Simulation summary

compound & case & theory & remark & effective correlation energy U (charge 0) [eV] \\
\hline
SiN$_{1.333}$ glass & P$_{\mathrm{N}}$, ⟨…⟩ over sites & HSE & this method failed its lab check in oxides; a learned potential made the glass; only 3 of 6 sites gave a value & 2.00 \\